Simulation summary

## wurtz-kesterite Ag2ZnSiS4, -3% [001] uniaxial strain
DFT (PBEsol) results
lowest optical phonon at the zone centre (negative if imaginary): 36.71 cm⁻¹